First-principles data

Compound	Symmetry	Case	Theory	Single-grain lattice thermal conductivity κ_l (a axis, 100 nm grain) [W/m-K]	κ_L along b in a single 100 nm grain [W/m-K]	Lattice contribution to the thermal conductivity along c within one grain of size 100 nm [W/m-K]
nickel indium fluoride NiInF₆	P-1	calculated at 300 K	r²SCAN+U	3.3	3.7	4.0
CaLaNiFeO₆	Pc	calculated at 300 K	r²SCAN+U	2.8	2.5	2.6
barium tellurate	P2₁/c	calculated at 300 K	DFT (r2SCAN)	1.4	2.3	1.1
bismuth nickel scandium oxide BiNi₂ScO₆	R3	calculated at 300 K	r²SCAN+U	5.0	5.0	5.2